DFT results

Q: What does r2SCAN give for hexagonal Ti3W in P63/mmc?
A: The total magnetic moment is 0.00 μB per formula unit.

Q: What does LDA give for monoclinic Co4Ag3Al in Cm (remark: another spin order may be lower)?
A: The total magnetic moment is 5.27 μB per formula unit.

Task: estimate the LDA result for tetragonal FeSbAsS in P4/nmm (remark: another spin order may be lower).
Answer: total magnetic moment 1.66 μB per formula unit

Task: estimate the r2SCAN result for cubic ScMn3Co8Si4 in Pm-3m.
Answer: total magnetic moment 16.0 μB per formula unit

Q: What does PBE give for ReSeTe in P-3m1 (remark: another spin order may be lower)?
A: The total magnetic moment is 0.77 μB per formula unit.

Q: What does PBEsol give for Lu2FeZnO6 in R-3 (remark: another spin order may be lower)?
A: The total magnetic moment is 2.0 μB per formula unit.

Task: estimate the r2SCAN result for Rb4Au7Sn2 in R-3m.
Answer: total magnetic moment 0.00 μB per formula unit

Task: estimate the r2SCAN result for trigonal Y2Co3Si6 in P-3m1.
Answer: total magnetic moment 0.00 μB per formula unit

Q: What does r2SCAN give for CrTa2O6 in P42/mnm?
A: The total magnetic moment is 0.00 μB per formula unit.

Task: estimate the LDA result for tetragonal FePd2Ga in P4/mmm (remark: another spin order may be lower).
Answer: total magnetic moment 3.04 μB per formula unit

Task: estimate the B3LYP result for monoclinic dicopper tin trisulfide in Cc.
Answer: total magnetic moment 0.00 μB per formula unit

Task: estimate the PBEsol result for tetragonal LaScGe in I4/mmm.
Answer: total magnetic moment 0.00 μB per formula unit

Q: What does r2SCAN give for CsCl-type ScRu?
A: The total magnetic moment is 0.00 μB per formula unit.

Q: What does r2SCAN give for hexagonal WRe3 in P-6m2?
A: The total magnetic moment is 0.00 μB per formula unit.

Task: estimate the r2SCAN result for monoclinic Nb2SCl3 in C2/m.
Answer: total magnetic moment 0.00 μB per formula unit

Q: What does HSE06 give for Ti6CN5 in P-6m2 (remark: doubtful; another spin order may be lower)?
A: The total magnetic moment is 3.53 μB per formula unit.

Q: What does r2SCAN give for Ca4Cr7O16 in Fmm2?
A: The total magnetic moment is 0.00 μB per formula unit.

Task: estimate the r2SCAN+rVV10 result for tetragonal Hf2TaTe2 in I4/mmm.
Answer: total magnetic moment 0.00 μB per formula unit

Task: estimate the r2SCAN+rVV10 result for triclinic Tm4Zr3O12 in P-1 (remark: 4f moments left out).
Answer: total magnetic moment 0.00 μB per formula unit

Task: estimate the r2SCAN+U result for RbCoMn2O6 in P-31m (remark: the magnetic order is undecided).
Answer: total magnetic moment 6.0 μB per formula unit

Q: What does r2SCAN+U give for orthorhombic CuTcO4 in Cmcm?
A: The total magnetic moment is 0.00 μB per formula unit.

Task: estimate the r2SCAN+U result for monoclinic MnAs2O7 in P21.
Answer: total magnetic moment 0.00 μB per formula unit

Q: What does PBEsol give for AuBe5-type ZrNi5 in F-43m (remark: the magnetic order is undecided)?
A: The total magnetic moment is 0.4 μB per formula unit.

Q: What does r2SCAN give for hexagonal HfZr3C2 in P63/mmc?
A: The total magnetic moment is 0.00 μB per formula unit.